r2SCAN gives NdCrAsO (No. 129) (remark: 4f moments left out) a d ln M/d ln V of 0.64 and a hydrostatic bulk modulus of 80.9 GPa.

r2SCAN predicts that La3Fe2B2N3 (I4/mmm) has a d ln M/d ln V of 1.26 and a hydrostatic bulk modulus of 137 GPa.

r2SCAN predicts that LaScZn2Al2 (No. 164) has a d ln M/d ln V of -0.29 and a hydrostatic bulk modulus of 73.7 GPa.

r2SCAN gives ScHfZr4Ge4 (P4/m) a d ln M/d ln V of -2.56 and a hydrostatic bulk modulus of 126 GPa.

r2SCAN predicts that Ti3NiPt2GaAl2 (No. 38) has a d ln M/d ln V of -0.29 and a hydrostatic bulk modulus of 167 GPa.

r2SCAN gives CoIr3 (No. 139) a d ln M/d ln V of 0.70 and a hydrostatic bulk modulus of 320 GPa.

r2SCAN predicts that Co3Rh2Ir4 (C2/m) has a d ln M/d ln V of 1.16 and a hydrostatic bulk modulus of 280 GPa.

r2SCAN predicts that Sr2MgSbO6 (No. 225) has a d ln M/d ln V of 0.21 and a hydrostatic bulk modulus of 131 GPa.

r2SCAN predicts that Fe2Rh5Pt (No. 139) has a d ln M/d ln V of 0.51 and a hydrostatic bulk modulus of 246 GPa.

r2SCAN gives Fe2Co (No. 164) a d ln M/d ln V of 0.46 and a hydrostatic bulk modulus of 197 GPa.

r2SCAN gives ScZrCoRu (P4mm) a d ln M/d ln V of 1.94 and a hydrostatic bulk modulus of 140 GPa.

r2SCAN predicts that Sc8NiZn2 (No. 12) has a d ln M/d ln V of 0.84 and a hydrostatic bulk modulus of 69.7 GPa.

r2SCAN predicts that Mn2FeSi (No. 216) has a d ln M/d ln V of 2.56 and a hydrostatic bulk modulus of 135 GPa.

r2SCAN predicts that La12Cr5C15 (No. 189) has a d ln M/d ln V of 3.60 and a hydrostatic bulk modulus of 100 GPa.

r2SCAN gives Sc2ZrPd (No. 123) a d ln M/d ln V of 4.07 and a hydrostatic bulk modulus of 83.4 GPa.

r2SCAN predicts that VCrRhIr (Pmmm) has a d ln M/d ln V of 1.52 and a hydrostatic bulk modulus of 241 GPa.

r2SCAN gives Ti5Cu (No. 65) a d ln M/d ln V of 1.49 and a hydrostatic bulk modulus of 115 GPa.

r2SCAN gives NiRuPt2 (No. 47) a d ln M/d ln V of 5.02 and a hydrostatic bulk modulus of 234 GPa.

r2SCAN+rVV10 predicts that La6PdSb2 (P-62m) has a d ln M/d ln V of 3.51 and a hydrostatic bulk modulus of 47.6 GPa.

r2SCAN gives MnPd5Zn4 (No. 123) a d ln M/d ln V of 0.36 and a hydrostatic bulk modulus of 156 GPa.

r2SCAN gives InCr2Se4 (No. 227) a d ln M/d ln V of 0.34 and a hydrostatic bulk modulus of 68.4 GPa.

r2SCAN predicts that La5Cu2Al (No. 140) has a d ln M/d ln V of 3.93 and a hydrostatic bulk modulus of 39.4 GPa.

r2SCAN predicts that Sc5TiCu4 (No. 123) has a d ln M/d ln V of 1.55 and a hydrostatic bulk modulus of 87.2 GPa.

r2SCAN predicts that Ti4NiZn5 (No. 123) has a d ln M/d ln V of 0.96 and a hydrostatic bulk modulus of 122 GPa.

r2SCAN predicts that Nb14WMn (No. 123) has a d ln M/d ln V of 1.26 and a hydrostatic bulk modulus of 171 GPa.

r2SCAN predicts that SrFeRhAs2 (No. 119) has a d ln M/d ln V of 0.59 and a hydrostatic bulk modulus of 68.7 GPa.

r2SCAN predicts that Ti4Rh2In5 (No. 10) has a d ln M/d ln V of -1.70 and a hydrostatic bulk modulus of 108 GPa.

r2SCAN predicts that Mg2CoIn3 (P63/mmc) has a d ln M/d ln V of 2.12 and a hydrostatic bulk modulus of 57.6 GPa.

r2SCAN predicts that Fe3Ir4 (No. 139) has a d ln M/d ln V of 0.92 and a hydrostatic bulk modulus of 252 GPa.

r2SCAN gives Ba2Mg4Zn3Ga (P-4m2) a d ln M/d ln V of -0.85 and a hydrostatic bulk modulus of 33.7 GPa.

r2SCAN predicts that CuTa2O6 (P42/mnm) has a d ln M/d ln V of 0.06 and a hydrostatic bulk modulus of 201 GPa.

r2SCAN predicts that MgHf2Ni9 (No. 123) has a d ln M/d ln V of 1.06 and a hydrostatic bulk modulus of 180 GPa.